- Nb₄AuGeC₂ [#187]: r2SCAN meta-GGA occupation n_4d per Nb atom 4.1, EF-referenced center of mass of the occupied Nb 4d partial DOS -3.29 eV, occupation n_5d per Au atom 9.5, EF-referenced center of mass of the occupied Au 5d partial DOS -4.72 eV, occupation n_4s per Ge atom 1.4, EF-referenced center of mass of the occupied Ge 4s partial DOS -9.05 eV